Within r²SCAN, intermetallic Cr$_3$CoRh$_4$ in I4/mmm is found to have a relative change in magnetic moment per unit volumetric strain, (dM/M)/(dV/V) of 1.34 and a hydrostatic bulk modulus of 193 GPa.
Within r²SCAN, intermetallic PdPt$_2$Zn$_3$ in P4/mmm is found to have a modulus of rigidity (G) of 69.6 GPa, a Young modulus of 186 GPa, a Poisson's ratio (μ) of 0.33, a crystal density of 13.6 g/cc, a hydrostatic bulk modulus of 185 GPa and a universal anisotropic index of 0.72.
Within r²SCAN+rVV10, C10H8Br2N2Zn in C2/c is found to have a NN H–C separation of 1.08 Å, a NN N–C separation of 1.34 Å, a NN N–Zn separation of 2.04 Å and a NN Zn–Br separation of 2.35 Å.
Within r²SCAN, intermetallic Ti$_3$Os$_2$Cd$_2$ in I4/mmm (remark: the magnetic order is undecided) is found to have a largest atom-resolved magnetic moment of 0.32 μ_B, a μ$_{0M}$ of 0.00 T, a magnitude of the spin polarisation of the Fermi-level density of states of 0.00 % and an energetic preference for ferromagnetism over the lowest-lying alternative ordering of -1 meV per magnetic atom.
Within r²SCAN, intermetallic Mg$_2$MnAl$_3$ in Ama2 is found to have a largest atom-resolved magnetic moment of 3.12 μ_B, a μ$_{0M}$ of 0.00 T, a magnitude of the spin polarisation of the Fermi-level density of states of 0.00 % and an energetic preference for ferromagnetism over the lowest-lying alternative ordering of -59 meV per magnetic atom.
Ag2NaIrH6 in Fm-3m was studied in r²SCAN, where its crystal density equals 7.328 g/cc, its mean NN distance equals 1.874 Å, its a-axis length equals 7.344 Å and its average bond length from Ag to its 12 closest atoms equals 2.604 Å.
Within CHGNet 0.3.0 (machine-learned potential), Ta5W3 in R32 (-1% uniaxial strain along [0001]) is found to have a cell volume per atom of 18 Å³ per atom.
Within r²SCAN+rVV10, LaCmO2Br2 in P4mm is found to have an E$_{hull}$ of 9 meV atom⁻¹, a cohesive energy E$_c$ of 6.04 eV atom⁻¹, a crystal density of 7.76 g/cc, a net magnetic moment of 0.00 μB per formula unit and a formation energy with SOC of -3.188 eV atom⁻¹.
the lanthanum cobalt ruthenium boride LaCoRu$_2$B$_2$ in Cmmm was studied in r²SCAN + SOC, where its m$_L$(Co) with spins along the c direction equals 0.032 μ_B.
Within HSE06, Pd2CuAu in R3m is found to have a calculated band gap of 0.0 eV.
Within r²SCAN+rVV10 shifted to the HSE06 gap, Li$_2$Sn(OH)$_6$·2H$_2$O in P2$_1$/c is found to have a threshold energy for direct absorption of 1 per micrometer of 6.59 eV, a calculated absorption onset relative to the band gap of 0.26 eV, a threshold energy for direct absorption of 10 per micrometer of 7.09 eV, an α at 589 nm (direct transitions only) of 0.00 per μm and an ideal solar cell efficiency for a 0.5 μm thick absorber with direct absorption only of 0.0 %.
the hafnium ruthenium palladium arsenide Hf$_2$RuPdAs$_2$ in I$\bar{4}$2d was studied in PET-MAD-S 1.6 (machine-learned potential), where its cell volume per atom equals 19 Å³ per atom.